Calculated properties

1. Ti₃O₃N₂ (Cmcm, No. 63), nitrogen interstitial: HSE06 (remark: further charges may be stable) ε(3+/-) − Ev 1.64 eV, Ec − ε(3+/-) 1.10 eV